Computed values

F₆MoRb₃ [P2₁/c] by HSE -> theoretical band gap 3.97 eV
silicon(IV) oxide [I4̄2d] by r²SCAN -> electron effective mass 0.56 m_e [lab value: SiO2 (amorphous): electron mass = 0.5 m_e (film, tunnelling effective mass, thermally grown thin oxide, Fowler-Nordheim tunnelling)]
Ba₂O₆ReSm [Fm3̄m] by HSE (remark: 4f moments left out) -> sizes of the largest moments within atomic spheres (Re) 0.91 μB
Rh6IrCu [P4/mmm] by r²SCAN -> unscreened plasma energy of free electrons 5.72 eV, least unscreened plasma energy over polarisations 4.88 eV, lowest plasmon 8.95 eV, plasmonic quality −ε1/ε2 at 633 nm 1.0, sunlight absorbed by an opaque piece 19 %, daylight through a 10 nm film 11 %
Im-3m Nb(110) on Fd-3m C(110) by r2SCAN+rVV10 -> shortest distance across 2.06 Å
Cl₂F₄GeRb₂ [C2/m] by r²SCAN -> field gradient Vzz (F) 15.1 ×10²¹ V/m², field gradient's asymmetry (F) 0.08
BiINdO₄Sb [I4/mmm] by GGA-PBEsol -> lattice constant a 5.510 Å, lattice constant c 18.84 Å, density 7.730 g/cm³, mean distance to the nearest neighbour 2.360 Å
Ag₂S₂Se₂SiZn [Fmm2] by MACE-MPA-0 (machine-learned potential) -> bulk modulus 52 GPa
manganese(II) metavanadate [P4₂/mnm] by r2SCAN+U, with HSE06's ε∞ -> highest vibration at Γ, with the longitudinal shift 793 cm⁻¹, largest principal refractive index 2.98
RTP (RTP), Ta on the Ti site, site 4a: 0.13 0.5 0.57 by r2SCAN with HSE06 band edges (remark: further charges may be stable; Its formation energy is below zero at every Fermi level, so either the crystal takes up this defect in bulk, or a competing phase that would limit it isn't listed) -> zero phonon line (hole capture at charge 0) 3.63 eV, relaxation energy (hole capture at charge 0) 0.94 eV, mean phonon energy (hole capture at charge 0) 99 meV, lower bound on the Huang Rhys factor (hole capture at charge 0) 9.5, classical barrier to nonradiative capture (hole capture at charge 0) 1.91 eV, emission peak if radiative (hole capture at charge 0) 2.69 eV
Al₄Fe₅Ga [P4/mmm] by r2SCAN, from the optical spectrum -> plasma energy of the free electrons 2.06 eV
Co₃Cu₂Pt [Amm2] by LDA (remark: doubtful: it includes the strain energy of another functional's geometry) -> formation energy 0.08 eV/atom
LiMnPaSe₄ [Imma] by r2SCAN+rVV10 -> electron effective mass 8.20 m_e
BiLaPt₄ [F4̄3m] by r²SCAN -> unscreened plasma energy of free electrons 2.95 eV, lowest plasmon 11.49 eV, sunlight absorbed by an opaque piece 42 %, daylight through a 10 nm film 19 %, mean interband ε2 from 800 to 2500 nm 50
Y3Mg2 [R-3c] by r²SCAN -> magnetisation 0.095 T, spin polarisation at Fermi level -4 %
BN₄PSi [R3], +4.5% isotropic strain within the (101̄0) plane by PET-MAD-S 1.6+D3(BJ) (machine-learned potential) -> volume 12.5 Å³/atom
Al₂IrV [Fm3̄m] by r²SCAN -> states at Fermi level with spin-orbit coupling 0.39 per eV per atom, cohesive energy with spin-orbit coupling 5.31 eV/atom
Ge₂PdRh₃ [Pmc2₁] by r²SCAN -> bulk modulus 198 GPa
AuSbTe [C2/c], evaluated at temperature T = 300 K by r2SCAN+rVV10 -> lattice thermal conductivity (a) 2.8 W/(m K), lattice thermal conductivity (b) 1.3 W/(m K), lattice thermal conductivity (c) 2.9 W/(m K)
GeSb₃Te₄Y₈ [R3̄m] by r2SCAN+rVV10 -> nearest neighbours (Y–Ge) 2.90 Å, nearest neighbours (Y–Sb) 3.02 Å, nearest neighbours (Y–Te) 3.11 Å
IrSbXeF12 [Cc] by HSE -> theoretical band gap 2.28 eV
AgBiFe₂O₈ [P1] by r2SCAN+U shifted to the HSE06 gap -> refractive index at long wavelengths 3.48, electronic permittivity 12.1, refractive index at 589 nm 2.77, birefringence at long wavelengths 1.188, birefringence at 589 nm 0.696, onset of direct absorption at 1 per μm 0.95 eV
Heusler ScCu2Ga [Fm-3m] by r²SCAN -> elastic constant (C11) 153 GPa, elastic constant (C12) 102 GPa, elastic constant (C44) 68.2 GPa
AlLa₂Si₂ [Immm] by HSE03+SOC -> theoretical band gap 0.00 eV
Hg2CdS3 [Cmc21], at 300 K by r2SCAN+rVV10 -> lattice thermal conductivity (a) 0.51 W/(m K), lattice thermal conductivity (b) 0.50 W/(m K), lattice thermal conductivity (c) 0.67 W/(m K)
NaFeP2O8 [P-1] by r2SCAN+U -> nearest neighbours (O–O) 1.49 Å, nearest neighbours (P–O) 1.50 Å, nearest neighbours (Fe–O) 1.96 Å, nearest neighbours (Na–O) 2.36 Å
CH₅ClNO₃PZn [P2₁/c] by r2SCAN+rVV10 -> shear modulus 14.1 GPa, Young's modulus 37.1 GPa, Poisson ratio 0.32, density 2.49 g/cm³, hydrostatic bulk modulus 33.3 GPa, universal anisotropy index 0.77
beta-bismuth tetratitanate, conduction-band electrons by r2SCAN + SOC -> highest power factor over relaxation time (300 K) 9.0 ×10¹⁰ W/(m K² s), highest power factor over relaxation time (600 K) 20 ×10¹⁰ W/(m K² s), highest power factor over relaxation time (900 K) 27 ×10¹⁰ W/(m K² s)
Fe₄GeV [C2/m] by r²SCAN -> quadrupole coupling size (Ge) 23.3 MHz, highest NQR line (Ge) 3.83 MHz
IrRu₃ [P6₃/mmc] by time-dependent r2SCAN -> main peak of electron energy loss by TDDFT 31.6 eV
NiScSn (100) [Pnma], 13.2 Å slab by GGA-PBEsol -> density of states within about 0.2 eV of the Fermi level 0.608 states/eV per atom
Al₂Au₂Zr (100) [P4/nmm], 8.1 Å slab by r2SCAN+SOC -> density of states within about 0.2 eV of the Fermi level 0.555 states/eV per atom